Simulation summary

[DFT-HSE06] trigonal LaAlTeO6 (P312, no. 149): calculated least direct gap = 5.90 eV, density = 5.58 g/cm³, energy above competing phases = -37 meV/atom
[DFT-HSE06] Cs2CdPtCl6 (I4/mmm): calculated least direct gap = 2.83 eV
[DFT-HSE06] ThAu2As2 (P-3m1): calculated least direct gap = 0.53 eV, density = 11.44 g/cm³
[r2SCAN+rVV10] tetragonal SrPbS2 (P4/mmm, no. 123): calculated least direct gap = 1.13 eV
[optB86b-vdW] SnO (Pnma): calculated least direct gap = 2.15 eV [experimental value: SnO (P4/nmm): smallest direct gap 2.27 eV]
[HSE06+D3] rhombohedral bismuth telluride (R3m, no. 160): calculated least direct gap = 0.51 eV, density = 8.11 g/cm³, energy above competing phases = 21 meV/atom [experimental value: Bi2Te3 (R-3m): smallest direct gap 0.18 eV; Bi2Te3 (rhombohedral, R-3m): density 7.85 g/cm³]
[r2SCAN+U] monoclinic Na2CaFe2O5 (C2, no. 5): calculated least direct gap = 2.24 eV
[DFT-HSE06] K2TeI2Cl4 (C2/m): calculated least direct gap = 2.74 eV
[r2SCAN+U] MgCrO4 (Cmcm): calculated least direct gap = 2.76 eV
[HSE06+D3] orthorhombic ThZnAsN (Cmc21, no. 36): calculated least direct gap = 2.12 eV, density = 8.33 g/cm³, energy above competing phases = 234 meV/atom
[DFT-HSE06] trigonal Cs2SrCdBr6 (P-3m1, no. 164): calculated least direct gap = 4.40 eV
[DFT-PBE] K2ZrSe3 (Cmc21): calculated least direct gap = 1.51 eV